Calculated properties

| Formula | Space group | Functional | Remark | Result |
|---|---|---|---|---|
| GaGeIr4Zn2 | #123 | DFT (r2SCAN) | - | volume 14 Å³ per atom |
| AlInTiY | #99 | DFT (LDA) | not the ground state | formation energy -0.3 eV per atom |